Computed values

compound; space group; case; functional; remark; result
orthorhombic FeGeOS; P2₁2₁2₁; -; DFT (r2SCAN); -; "elastic constant (C44) 12.5 GPa; elastic constant (C55) 26.6 GPa; elastic constant (C66) 41.3 GPa"
orthorhombic LaZrGa₃; Cmcm; -; DFT (r2SCAN); -; states at the Fermi level 0.47 per eV per atom
Ni3Cu; C2/m; -; DFT (r2SCAN); -; "mean Bader basin volume (Ni) 10.8 Å³; mean Bader basin volume (Cu) 10.6 Å³"
cubic ordered Mg₀.₇₅Zn₀.₂₅Se; P4̄3m; -; DFT (r2SCAN); without LO-TO splitting; highest zone-center phonon frequency 310 cm⁻¹
Ti4Ge2CO; P-3m1; -; DFT (r2SCAN); -; volume 13.0 Å³ per atom
hexagonal Ti₄ZnInC₂; P6̄m2; -; PET-OMAD-S (machine-learned potential); -; lowest optical phonon at the zone centre (negative if imaginary) 70.85 cm⁻¹
triclinic CdBe₇Ge₈N₁₆; P1; -; r2SCANh; -; formation energy -0.64 eV per atom
BaSrO (89.2% Ba); Fm3̄m; random alloy; DFT (r2SCAN); -; volume 20.9 Å³ per atom